## ZrSnO4 [P2/c]
r2SCAN meta-GGA results
⟨γ⟩_Wulff: 1.39 J/m²
proportion of the equilibrium particle surface occupied by the dominant facet type: 31 %
Wulff shape flatness: 1.07
elongation of the crystal's equilibrium form: 1.06
sphericity of the equilibrium crystal shape: 0.93
nanoparticle formation energy (size 5 nm): -2.630 eV atom⁻¹

## Rb2HfSi3O9 [P63/m]
r2SCAN meta-GGA results
⟨γ⟩_Wulff: 1.03 J/m²
Wulff shape flatness: 1
elongation of the crystal's equilibrium form: 1.81
nanoparticle formation energy (size 5 nm): -2.958 eV atom⁻¹